Formula & Symmetry & System & Method & Remark & Result \\
\hline
Co$_{3}$Ni$_{2}$ & I4/mmm & - & PET-OMat-S (machine-learned potential) & - & lowest optical phonon at the zone centre (negative if imaginary) 172.5 cm⁻¹ \\
InCm2SbO7 & Imma & - & r2SCAN & - & effective density of valence states at 300 K 2.8e+20 per cm³; distance to the next valence band of its spin 0.00 eV; distance to the valence top of the other spin 0.02 eV \\
SnPb$_{3}$S$_{2}$Se$_{2}$ & P-1 & - & r2SCAN & - & lattice constant a 4.268 Å; lattice constant b 7.394 Å; lattice constant c 7.397 Å \\
Zr2SiGe & Pmn21 & - & r2SCAN & - & volume 18 Å³ per atom \\
FeMgSiO$_{4}$ & Pnma & - & r²SCAN+U & - & energy of formation -2.7 eV per atom \\
Sn$_{3}$LaBa & Cmcm & - & r2SCAN & - & mean Bader charge (Ba) 1.26 e; mean Bader charge (La) 1.39 e; mean Bader charge (Sn) -0.88 e \\
Fe5Ga3 & Cmmm & (221) surface, ending in Fe5Ga3 over Fe5Ga3 & r2SCAN & - & moment within spheres of topmost atoms (Fe) 2.86 μB \\
CaV2O4 & C2221 & - & r²SCAN+U and HSE06 & signs depend on the cell's orientation & piezoelectric stress coefficient (e14) 0.01 C/m²; piezoelectric stress coefficient (e25) -0.01 C/m²; piezoelectric stress coefficient (e36) 0.13 C/m² \\